DFT results

Ca2H(BH4)3 (P1, No. 1) was studied in r2SCAN meta-GGA, where its net moment equals 0.00 μB/formula unit.